{"formula": "CrNiAs2", "sg": "Pnnm", "xc": "DFT-r2SCAN", "net spin moment [μB per atom]": 0.00}
{"formula": "ZrNb2B6", "sg": "P6/mmm", "xc": "DFT-r2SCAN", "plasma energy [eV]": 6.93, "root mean square (RMS) electron velocity on the Fermi surface [×10⁵ m/s]": 8.18, "resistivity–mean free path product (ρλ) [×10⁻¹⁶ Ω m²]": 8.68, "minimum unscreened plasma frequency [eV]": 6.92, "maximum plasma frequency [eV]": 6.94, "ρλ along the most favorable axis [×10⁻¹⁶ Ω m²]": 8.56}
{"formula": "PrAu2Si2", "sg": "I4/mmm", "xc": "DFT-r2SCAN", "elastic modulus c11 [GPa]": 191, "elastic modulus c12 [GPa]": 60.4, "elastic modulus c13 [GPa]": 98.7, "elastic modulus c33 [GPa]": 199, "elastic modulus c44 [GPa]": 73.9, "elastic modulus c66 [GPa]": 37.6}
{"formula": "V3Ni4Si4", "sg": "Immm", "xc": "DFT-r2SCAN", "density of electronic states at ε_F [per eV per atom]": 0.38}
{"formula": "MoNi9Si2", "sg": "P4/mmm, tetragonal", "xc": "DFT-r2SCAN", "occupation n_4d per Mo atom": 5.4, "E_F-referenced center of mass of the occupied Mo 4d partial DOS [eV]": -3.90, "occupation n_3d per Ni atom": 8.8, "E_F-referenced center of mass of the occupied Ni 3d partial DOS [eV]": -2.51, "occupation n_3p per Si atom": 3.1, "E_F-referenced center of mass of the occupied Si 3p partial DOS [eV]": -5.28}
{"formula": "Ba2ClSb", "sg": "Pnma, orthorhombic", "xc": "r²SCAN+rVV10", "formation enthalpy [eV atom⁻¹]": -1.98}
{"formula": "MnO6PaRa2", "sg": "I4/mmm, tetragonal", "xc": "r²SCAN+U", "EFG tensor eigenvalue V_zz for Ra [×10²¹ V/m²]": 2.08, "η of the EFG at Ra": 0.00, "EFG tensor eigenvalue V_zz for Mn [×10²¹ V/m²]": 0.78, "η of the EFG at Mn": 0.01, "magnitude of e²qQ/h at the Mn site [MHz]": 6.19, "highest nuclear quadrupole resonance frequency of manganese [MHz]": 1.86}
{"formula": "Ti2MnSi2", "sg": "Immm", "xc": "DFT-r2SCAN", "minimum Si–Si interatomic distance [Å]": 2.33, "Mn–Si nearest-neighbor distance [Å]": 2.36, "Ti–Si nearest-neighbor distance [Å]": 2.65}